Q: What does PBEsol+DMFT at 600 K with a fixed double counting give for tetragonal Fe2B (double counting: fixed, bands: pbesol, kelvin: 600)?
A: The minimum of the magnetic-ion character at the VBM and at the CBM (DMFT, 0 if gapless or if the gap is set by a wide band) is 0.00 % and the mean long-time local moment on iron in dynamical mean-field theory is 1.09 μ_B.

Task: estimate the PBEsol+DMFT at 600 K with a fixed double counting result for L10 MnAl (double counting: fixed, bands: pbesol, kelvin: 600).
Answer: minimum of the magnetic-ion character at the VBM and at the CBM (DMFT, 0 if gapless or if the gap is set by a wide band) 0.00 %

Q: What does PBEsol+DMFT at 600 K with a fixed double counting give for CoRu3 in P-6m2, No. 187?
A: The minimum of the magnetic-ion character at the VBM and at the CBM (DMFT, 0 if gapless or if the gap is set by a wide band) is 0.00 %.

Q: What does r²SCAN+DMFT at 600 K give for TiVN2 in Pmmn, No. 59?
A: The minimum of the magnetic-ion character at the VBM and at the CBM (DMFT, 0 if gapless or if the gap is set by a wide band) is 0.00 %.

Task: estimate the PBEsol+DMFT at 600 K with U = 4.2 eV and a fixed double counting result for HfNi3 in Pm-3m, No. 221 (u: 4.2, double counting: fixed, bands: pbesol, kelvin: 600).
Answer: minimum of the magnetic-ion character at the VBM and at the CBM (DMFT, 0 if gapless or if the gap is set by a wide band) 0.00 %

Task: estimate the r²SCAN+DMFT at 600 K with a fixed double counting result for Ca2CoRh4B4 in Fmmm, No. 69 (double counting: fixed, bands: r2scan, kelvin: 600).
Answer: minimum of the magnetic-ion character at the VBM and at the CBM (DMFT, 0 if gapless or if the gap is set by a wide band) 0.00 %

Q: What does PBEsol+DMFT at 600 K with a fixed double counting give for TiMn2B4 in Immm, No. 71?
A: The minimum of the magnetic-ion character at the VBM and at the CBM (DMFT, 0 if gapless or if the gap is set by a wide band) is 0.00 % and the mean long-time local moment on manganese in dynamical mean-field theory is 1.67 μ_B.

Q: What does PBEsol+DMFT at 600 K with a fixed double counting give for SnMo6Se8 Chevrel phase?
A: The minimum of the magnetic-ion character at the VBM and at the CBM (DMFT, 0 if gapless or if the gap is set by a wide band) is 0.00 %.

Task: estimate the r²SCAN+DMFT at 600 K with a fixed double counting result for ScCoRhSn in F-43m, No. 216 (double counting: fixed, bands: r2scan, kelvin: 600).
Answer: minimum of the magnetic-ion character at the VBM and at the CBM (DMFT, 0 if gapless or if the gap is set by a wide band) 0.00 %

Q: What does r²SCAN+DMFT at 600 K with a fixed double counting give for Mn3Co8Si5 in Pm-3m?
A: The minimum of the magnetic-ion character at the VBM and at the CBM (DMFT, 0 if gapless or if the gap is set by a wide band) is 0.00 % and the mean long-time local moment on manganese in dynamical mean-field theory is 3.27 μ_B.

Q: What does r²SCAN+DMFT at 600 K with a fixed double counting give for Nb4VN5 in P63/mmc (double counting: fixed, bands: r2scan, kelvin: 600)?
A: The minimum of the magnetic-ion character at the VBM and at the CBM (DMFT, 0 if gapless or if the gap is set by a wide band) is 0.00 %.

Q: What does r²SCAN+DMFT at 600 K with a fixed double counting give for ErCoIn5 in P4/mmm, No. 123 (remark: 4f levels left out)?
A: The minimum of the magnetic-ion character at the VBM and at the CBM (DMFT, 0 if gapless or if the gap is set by a wide band) is 0.00 %.

Task: estimate the r²SCAN+DMFT at 600 K with a fixed double counting result for Ca5LaCo6N6 in P-4m2, No. 115.
Answer: minimum of the magnetic-ion character at the VBM and at the CBM (DMFT, 0 if gapless or if the gap is set by a wide band) 0.00 %

Q: What does r²SCAN+DMFT at 600 K with a fixed double counting give for FeSi-type CrSi?
A: The minimum of the magnetic-ion character at the VBM and at the CBM (DMFT, 0 if gapless or if the gap is set by a wide band) is 0.00 %.

Q: What does r²SCAN+DMFT at 600 K with U = 6.6 eV and a fixed double counting give for V2FeB2 in P4/mbm, No. 127 (u: 6.6, double counting: fixed, bands: r2scan, kelvin: 600)?
A: The minimum of the magnetic-ion character at the VBM and at the CBM (DMFT, 0 if gapless or if the gap is set by a wide band) is 0.00 %.

Q: What does r²SCAN+DMFT at 600 K with J = 1.2 eV and a fixed double counting give for CoNi2 in P-3m1, No. 164 (j: 1.2, double counting: fixed, kelvin: 600)?
A: The minimum of the magnetic-ion character at the VBM and at the CBM (DMFT, 0 if gapless or if the gap is set by a wide band) is 0.00 %.